Simulation summary

monoclinic La$_{2}$NiGaO$_{6}$ in P2$_{1}$/c, monoclinic; r²SCAN+U; average electron effective mass 1.70 m₀
tetragonal Ga$_{3}$BP$_{4}$ in P$\bar{4}$m2, tetragonal; OFR2; average electron effective mass 0.35 m₀
monoclinic CHN$_{5}$O$_{2}$ in P2$_{1}$, monoclinic; r²SCAN+rVV10; average electron effective mass 5.40 m₀
monoclinic TlYP$_{2}$Se$_{6}$ in P2$_{1}$, monoclinic; r²SCAN+rVV10; average electron effective mass 1.50 m₀
monoclinic K$_{2}$NiIO$_{6}$ in C2/m, monoclinic; r2SCAN; average electron effective mass 6.30 m₀
monoclinic Cd$_{2}$PCl$_{2}$ in P2$_{1}$/c, monoclinic; r2SCAN; average electron effective mass 0.60 m₀
C5H8N10 in P21; r²SCAN+rVV10; average electron effective mass 18.00 m₀
Ag2HgGeSe2S2 in C2; r²SCAN+rVV10; average electron effective mass 0.14 m₀
rhombohedral NaHCl$_{2}$ in R$\bar{3}$m, rhombohedral; r2SCAN; average electron effective mass 0.46 m₀
rhombohedral ordered Ga$_{0.625}$Al$_{0.375}$P in R3m, rhombohedral; PBEsol; average electron effective mass 0.39 m₀
monoclinic Rb$_{2}$YScSe$_{4}$ in P2/m, monoclinic; PBEsol (remark: doubtful); average electron effective mass 0.59 m₀
monoclinic GaAl$_{7}$P$_{2}$As$_{6}$ in Pm, monoclinic; TASK (remark: doubtful); average electron effective mass 0.33 m₀
LaTaN2O in Fmmm, +0.75% biaxial strain in the (001) plane; r2SCAN; average electron effective mass 0.38 m₀
β-tungsten trioxide in Pbcn, orthorhombic; TASK; average electron effective mass 0.43 m₀ [lab value: WO3 (P21/c): electron mass 0.9 m_e (298 K, approximate value)]
tetragonal MgIn$_{2}$SiN$_{4}$ in I$\bar{4}$2m, tetragonal, +2.4% (001) biaxial strain, out-of-plane dimension fixed; MS0; average electron effective mass 0.18 m₀
triclinic C$_{8}$H$_{7}$ClO$_{2}$Ru in P$\bar{1}$, triclinic, biaxially strained by +3% in the (001) plane; r2SCAN; average electron effective mass 2.97 m₀
triclinic C$_{8}$H$_{7}$NdO$_{9}$ in P$\bar{1}$, triclinic; r²SCAN+rVV10; average electron effective mass 3.30 m₀
MgAcSnBr in R-3m; r²SCAN+D3(BJ); average electron effective mass 0.46 m₀
alpha-(O$_{2}$)AuF$_{6}$; r²SCAN+rVV10; average electron effective mass 12.00 m₀
Ca4GeI4 in C2/m; r²SCAN+rVV10; average electron effective mass 0.49 m₀
trigonal SnGeIn$_{2}$O$_{5}$ in P3m1, trigonal; r2SCAN; average electron effective mass 0.19 m₀
BaBiSe3 in P212121; r²SCAN+rVV10; average electron effective mass 0.65 m₀
orthorhombic hafnium diselenide (HfSe$_{2}$) in Pca2$_{1}$, orthorhombic; HSE06; average electron effective mass 0.85 m₀
monoclinic MnGa$_{2}$I$_{4}$Br$_{4}$ in C2/m, monoclinic; r²SCAN+U+rVV10; average electron effective mass 0.76 m₀
trigonal RbIrSe$_{2}$ in P$\bar{3}$m1, trigonal; r²SCAN+rVV10; average electron effective mass 0.39 m₀
Rb3RhF6 in R-3; LDA; average electron effective mass 2.64 m₀
tetragonal CsRbCa$_{2}$As$_{2}$ in P4mm, tetragonal; PBEsol; average electron effective mass 0.22 m₀
Rb3La2CeS6 in C2/m; r²SCAN+rVV10; average electron effective mass 1.00 m₀
Na2ScCl5 in Cmcm; r²SCAN+rVV10; average electron effective mass 3.80 m₀
orthorhombic B$_{5}$NAs$_{4}$ in Imm2, orthorhombic; LDA; average electron effective mass 0.39 m₀
monoclinic Ca$_{2}$SnMoO$_{6}$ in P2$_{1}$/c, monoclinic; r2SCAN; average electron effective mass 4.50 m₀
Ac2MgGeO6 in P4/mmm; r2SCAN; average electron effective mass 0.48 m₀